{"compound": "La2AgIn3", "space_group": "P3m1", "method": "PBEsol", "formation energy [eV per atom]": -0.53}
{"compound": "Sc12Co6Te", "space_group": "Im-3", "method": "r2SCAN", "formation energy [eV per atom]": -0.28}